First-principles data

In2Al [I4/mcm] / DFT-r2SCAN / In-5s N(E_F) per eV per In atom: 0.13 / In-5p N(E_F) per eV per In atom: 0.29 / Al-3p N(E_F) per eV per Al atom: 0.25
trigonal LaInTeO6 [P312, no. 149] / DFT-r2SCAN / band gap pressure coefficient: 41.3 meV/GPa / theoretical derivative of the band gap with respect to ln V: -5.29 eV / theoretical dE_g^dir/d ln V: -5.40 eV / bulk modulus B: 128 GPa
monoclinic BAsO3 [P21/c, no. 14], at T = 300 K / r2SCAN+rVV10 / median phonon MFP for thermal transport: 15 nm / thermal-conductivity-weighted median phonon group velocity: 2.1 km s⁻¹ / thermal-conductivity-weighted median phonon lifetime: 5.9 ps
LaAgAl6 [P4/mmm] / DFT-r2SCAN / optical dielectric constant (real part, 633 nm): 3.8 / ε″(633 nm): 25
monoclinic Ge2TeS2 [Cc, no. 9] / HSE06 with spin–orbit coupling / intrinsic S at T = 900 K (DOS scattering model): 229 μV K⁻¹
rock-salt KI / r2SCAN+rVV10 and r2SCAN / average LO phonon energy: 18 meV
rhombohedral ordered In0.5Al2.5N2As [R3, no. 146], +1.6% (0001) biaxial strain / evGW@r2SCAN / theoretical VBM–CBM gap: 2.24 eV
tetragonal Cu2BeSiTe4 [I-42m, no. 121], P_Si center, growth conditions giving the lowest defect formation energy / r2SCAN+rVV10 with HSE06 band edges / formation energy (E_F = E_g/2): 1.73 eV
scheelite LuVO4, Cl_O center / r2SCAN with HSE06 band edges (remark: further charges may be stable) / E_ZPL (hole capture, initial charge 0): 2.85 eV / Franck-Condon shift d_FC for capture of a hole by a center of charge 0: 0.78 eV / mean energy of the phonons coupled to hole capture by a centre of charge 0: 80 meV / HR factor S, lower limit (h⁺ capture, charge state 0): 9.7 / classical activation barrier to radiationless hole capture at a centre of charge 0: 1.38 eV / PL band maximum ħω_max for radiative capture of a VBM hole in charge state 0: 2.07 eV
La3Pd2In3 [C2/m] / DFT-r2SCAN / spectral width of the hyperbolic regime: 0.00 eV / average interband contribution to Im(ε) in the 800–2500 nm range: 39
chalcopyrite CdGeAs2 / r2SCAN+rVV10 / energy above the ground-state hull: 0.0 meV per atom / cohesive energy: 3.01 eV/atom / D_calc: 5.58 g/cm3 [lab value: density 5.612 g/cm³ (X-ray)]
tetragonal LaCu4P3 [P4/mmm, no. 123] / DFT-r2SCAN / B_0: 109 GPa
tetragonal ordered Mg0.5Zn0.5Br2 [I41cd, no. 110] / DFT-r2SCAN / B_0: 6 GPa
orthorhombic Ca5Sn2As6 [Pbam, no. 55], As_Sn center / r2SCAN+rVV10 with HSE06 band edges / number of singly occupied orbitals in the +1 charge state: 0.00 / number of singly occupied orbitals in the 0 charge state: 1 / number of singly occupied orbitals in the -1 charge state: 0.00
magnesium molybdate (110)/AlGaAs2(100) [zincblende (110)] junction / r2SCAN+rVV10 with HSE06 band edges / hole barrier from MgMoO4 into AlGaAs2: -4.26 eV / electron barrier from AlGaAs2 into MgMoO4: -0.90 eV
β-HfNBr / r2SCAN+rVV10 / energy above the ground-state hull: 0.0 meV per atom / cohesive energy: 6.27 eV/atom / D_calc: 8.23 g/cm3 / SOC-corrected formation energy: -1.941 eV/atom
rhombohedral MgLu2GeO6 [R3, no. 146], -2.4% (0001) biaxial strain / DFT-HSE06 / theoretical lowest direct band-gap energy E_dir: 6.430 eV
Y2NbS5 [P1] / r2SCAN+rVV10 / largest local moment: 0.53 Bohr magnetons / saturation magnetization: 0.00 T / energy of the lowest non-ferromagnetic order relative to the ferromagnetic state: -10 meV per magnetic atom
Rh3Te2 on 4H-SiC(000-1) / DFT-r2SCAN / γ_int: 0.70 J/m2
monolayer gallium selenide contacted by tungsten disilicide (110) / r2SCAN+rVV10 / energy per unit area to separate the interface into unrelaxed slabs: 0.627 J/m2 / interlayer spacing at the contact: 2.86 Å / contact work function: 4.31 eV / ΔE_vac on adding the sheet: -0.284 eV
CuFe3Cr8S16 [P-4m2] / DFT-HSE06 / theoretical VBM–CBM gap: 0.00 eV
trigonal Cs3Cu2CdCl9 [P-3m1, no. 164] / DFT-HSE06 / theoretical VBM–CBM gap: 0.84 eV
orthorhombic Sr2YAlTe5 [Cmc21, no. 36], Zr_Y center, growth conditions giving the lowest defect formation energy / r2SCAN+rVV10 with HSE06 band edges (remark: further charges may be stable) / E_f(q = +1, E_F = E_VBM): -0.66 eV / E_f(q = 0, E_F = E_VBM): 0.50 eV / E_f(q = -1, E_F = E_VBM): 2.56 eV
tetragonal Ta5RhIr4 [P4/mmm, no. 123] / DFT-r2SCAN / reflection dip wavelength λ_dip: 730 nm / reflectance at the dip: 38 %